Calculated properties

Compound	Space group	Method	Mean atomic volume [Å³/atom]
MoAl4C3	P63/mmc	r2SCAN	13.3